DFT results

According to r2SCAN meta-GGA, Ca4AuSn3 (P4/mmm) has a width of the photon-energy range with hyperbolic dispersion of 0.00 eV and an average interband contribution to Im(ε) in the 800–2500 nm range of 24.
At the r²SCAN+rVV10 level, monoclinic MgBi$_2$ (C2/m) shows a width of the photon-energy range with hyperbolic dispersion of 0.00 eV and an average interband contribution to Im(ε) in the 800–2500 nm range of 37.
According to r2SCAN meta-GGA, Mg6Au5 (Immm) has a width of the photon-energy range with hyperbolic dispersion of 0.00 eV and an average interband contribution to Im(ε) in the 800–2500 nm range of 55.
According to r2SCAN meta-GGA, hexagonal Mg$_{14}$ZrZn (P$\bar{6}$m2) has a width of the photon-energy range with hyperbolic dispersion of 0.00 eV and an average interband contribution to Im(ε) in the 800–2500 nm range of 75.
According to r2SCAN meta-GGA, tetragonal Mg$_3$Zn$_2$Sn (P4/mmm) has a width of the photon-energy range with hyperbolic dispersion of 0.00 eV and an average interband contribution to Im(ε) in the 800–2500 nm range of 45.
At the r2SCAN meta-GGA level, monoclinic Pt$_3$Ga$_2$Ge (P2$_1$/m) shows a width of the photon-energy range with hyperbolic dispersion of 0.00 eV and an average interband contribution to Im(ε) in the 800–2500 nm range of 31.
At the r2SCAN meta-GGA level, Mg4Rh2CuAu (R-3m) shows a width of the photon-energy range with hyperbolic dispersion of 0.00 eV and an average interband contribution to Im(ε) in the 800–2500 nm range of 22.
According to r2SCAN meta-GGA, MgIn2Ga3 (C2/c) has a width of the photon-energy range with hyperbolic dispersion of 0.00 eV and an average interband contribution to Im(ε) in the 800–2500 nm range of 90.
According to r²SCAN+rVV10, Pt3Bi4 (C2/m) has a width of the photon-energy range with hyperbolic dispersion of 0.00 eV and an average interband contribution to Im(ε) in the 800–2500 nm range of 55.
At the r2SCAN meta-GGA level, ThCr2Si2-type SmNi2As2 shows a width of the photon-energy range with hyperbolic dispersion of 0.00 eV and an average interband contribution to Im(ε) in the 800–2500 nm range of 31.
At the r2SCAN meta-GGA level, hexagonal Zr$_2$Si (P$\bar{6}$2m) shows a width of the photon-energy range with hyperbolic dispersion of 0.00 eV and an average interband contribution to Im(ε) in the 800–2500 nm range of 30.
According to r2SCAN meta-GGA, Y3Mg3Pt2Ga (P-62m) has a width of the photon-energy range with hyperbolic dispersion of 0.00 eV and an average interband contribution to Im(ε) in the 800–2500 nm range of 37.